## P63/mmc CaIn2P2(10-10) on P63/mmc SrIn2P2(10-10)
r²SCAN+rVV10 with HSE06 band edges results
VBM of the film relative to the substrate: 0.0426 eV
CBM of the film relative to the substrate: 0.182 eV

## tetragonal PrOBr(001) grown on cubic AlAs(100)
r²SCAN+rVV10 with HSE06 band edges results
remark: 4f levels left out
VBM of the film relative to the substrate: -2.75 eV
CBM of the film relative to the substrate: 0.65 eV